First-principles data

Task: estimate the AMSET without the carriers' screening of phonons (r²SCAN's bands fitted to HSE06's, with spin-orbit coupling) result for Cd4ZnSe5 [R3m].
Answer: electron mobility at 900 K (AMSET) 97 cm²/Vs, n-type PF_max at 900 K calculated with AMSET 4.5 μW/(cm K²), n-type Seebeck coefficient S (10¹⁹ cm⁻³, 900 K, AMSET) -184 μV K⁻¹, peak n-type ZT at 900 K with an assumed lattice thermal conductivity 0.32, μe (AMSET, 900 K, second-best axis) 100 cm²/Vs and inverse electron lifetime due to polar phonons in the impurity-free crystal at 900 K 122.4 per ps